[LDA] MgZnTe2 (P-4m2): unit cell volume = 118.4 Å³, number of atoms in the cell = 4
[GFN1-xTB (tight binding)] GaAlP2 (P-4m2): volume of the unit cell = 87.69 Å³, number of formula units Z = 1
[HSE06] HgSn2ZnTe4 (C2/m): volume of the conventional unit cell = 457.7 Å³, number of atoms in the cell = 16
[r2SCAN+rVV10] hafnium diselenide (P4_2/nmc): unit cell volume (Z = 2) = 140.5 Å³, volume per atom = 23.41 Å³
[revPBE+D3] La5Si3 (I4/mcm): unit cell volume = 840.0 Å³, number of formula units Z = 4
[MEAM (force field)] MnNi4 (I4/mmm): cell volume V = 112.2 Å³, number of atoms in the cell = 10, volume per atom = 11.22 Å³
[r2SCAN] Na2VO3 (Cmc2_1): unit cell volume (24 atoms) = 330.5 Å³
[HSE06] K4Ca4AsP3 (I4mm): cell volume = 768.4 Å³, number of formula units Z = 2
[r2SCAN+D4] vulcanite copper(II) telluride: unit cell volume = 91.36 Å³, number of atoms in the cell = 4
[PBEsol] U2Fe3Ge (P6_3/mmc): unit cell volume = 168.2 Å³, number of atoms in the cell = 12
[r2SCAN] V6W (R-3): volume of the conventional unit cell (hexagonal axes) = 287.7 Å³, number of atoms in the cell = 21
[PBEsol] MnFe2Pt8 (C2/m): cell volume V (22 atoms) = 315.5 Å³
[WC] bcc tantalum metal: conventional cell volume = 35.60 Å³, number of atoms in the cell = 2
[SevenNet-l3i5 (machine-learned potential)] Ru2PtNiSi8 (R3m): unit cell volume (hexagonal axes) = 533.3 Å³, number of atoms in the cell = 36, volume per atom = 14.82 Å³
[PBEsol] W2MoSiGe5 (C2): conventional cell volume (18 atoms) = 263.2 Å³
[PBE] body-centered cubic lanthanum: unit cell volume = 78.40 Å³, number of atoms in the cell = 2
[MACE-MPA-0 (machine-learned potential)] La2Pt2NiPd7 (C2/m): unit cell volume (24 atoms) = 446.9 Å³, volume per atom = 18.62 Å³
[r2SCAN] Hf3GaN (Cmcm): unit cell volume (20 atoms) = 326.5 Å³
[r2SCAN+rVV10] yttrium(III) sulfide (R-3c): volume of the unit cell (hexagonal axes) = 754.8 Å³, number of formula units Z = 6
[HSE06] BaZnGa (P-6m2): unit cell volume (Z = 1) = 89.33 Å³
[PET-OMAD-S (machine-learned potential)] Cd2STe (P3m1): unit-cell volume = 233.8 Å³, number of formula units Z = 2
[r2SCAN] Nb2WMoO8 (Cmmm): cell volume V = 277.9 Å³, number of formula units Z = 2
[r2SCAN] SnSiO4 (P2221): cell volume V (12 atoms) = 212.5 Å³, volume per atom = 17.71 Å³
[PBEsol] lithium zinc germanate (C2/m): unit-cell volume = 142.5 Å³, number of formula units Z = 2
[r2SCAN+U] Mn3O2(OH)2 (I2_13): unit cell volume = 425.5 Å³, number of formula units Z = 4
[PBE+U] Gd2Pt3Ga10 (P4/mbm): cell volume (Z = 2) = 548.7 Å³
[MACE-MPA-0 (machine-learned potential)] TiTaCAl (R3m): cell volume (hexagonal axes) = 173.6 Å³, number of formula units Z = 3
[r2SCAN0] gamma-Ag2WO4 (Fd-3m): cell volume V = 815.4 Å³, number of formula units Z = 8, volume per atom = 14.56 Å³
[SOGGA] Zr4Ni4LiAg (P4/m): conventional cell volume (10 atoms) = 160.9 Å³
[PET-OMAD-S (machine-learned potential)] CdBe5S5Se (P3m1): volume of the unit cell = 193.8 Å³, number of atoms in the cell = 12, volume per atom = 16.15 Å³
[PBEsol] SnAl2 (P6_222): unit-cell volume = 181.4 Å³, number of formula units Z = 3
[r2SCAN] Sn2Zn4SeTe5 (P3m1): conventional cell volume (12 atoms) = 304.9 Å³